crystal, symmetry, system, theory, formation enthalpy [eV atom⁻¹], experiment
CdMn3O4, "P-43m, #215", -, r2SCAN+U, -1.77, -
ordered NaI0.25Br0.75, "Pm-3m, #221", -, LDA, -1.71, -
AgPtTe4, "P-3m1, #164", -, r2SCAN+rVV10, -0.17, -
RbAlTe2, "I4/mcm, #140", -, PBE, -0.79, -
NaYTc2O6, "Pmc21, #26", -, r2SCAN, -2.31, -
Sr2AgPI2, "P63/mmc, #194", -, r2SCAN+rVV10, -1.39, -
NaNi2SbO6, "R3, #146", -, PBE, -1.07, -
PdZnP, "Pnma, #62", -, r2SCAN, -0.28, -
MnCrO3, P-1, -, r2SCAN+U, -2.17, -
ThIrSi, "P-6m2, #187", -, r2SCAN, -1.04, -
NaScS2, "R-3m, #166", -, r2SCAN+rVV10, -2.03, -
Th2PN2, "C2/m, #12", -, r2SCAN, -1.74, -
BaPd2P2, "I4/mmm, #139", -, LDA, -0.82, -
K2Mn3Cd5P6, R3m, -, r2SCAN+rVV10, -0.38, -
CaMg2, P6/mmm, no spin, PBE, -0.05, CaMg2 (P63/mmc): formation enthalpy = -39.3 kJ/mol
BeSiO3, "Cc, #9", -, r2SCAN, -2.90, -
LiCu2P2, "I4/mmm, #139", -, rev-vdW-DF2, -0.32, -
CsTlIBr2, "P4/mmm, #123", -, LDA, -1.35, -
Lu3In3GeF22, "R-3, #148", -, r2SCAN, -3.41, -
LiZr2N3, "Cmcm, #63", -, r2SCAN, -1.59, -
KInO2, R-3m, -, r2SCAN, -1.82, -
IrCuAl2, "P4/mmm, #123", -, PBE, -0.57, -
CsFe4As4, "Cmmm, #65", -, r2SCAN, -0.22, -
Rb2NaLu3F12, "P21/m, #11", -, r2SCAN, -3.86, -